Ca3N2 (Ia-3); diffusion Monte Carlo on cohesion (with LDA's fixed nodes, against r2SCAN); DMC correction to the cohesive energy: -0.27 eV atom⁻¹
Sr3SiO5 (P4/ncc); diffusion Monte Carlo on cohesion (with LDA's fixed nodes, against r2SCAN); DMC correction to the cohesive energy: -0.09 eV atom⁻¹
Mg5TeSe4 (I-4m2, #119); diffusion Monte Carlo on cohesion (with LDA's fixed nodes, against r2SCAN+rVV10); DMC correction to the cohesive energy: -0.14 eV atom⁻¹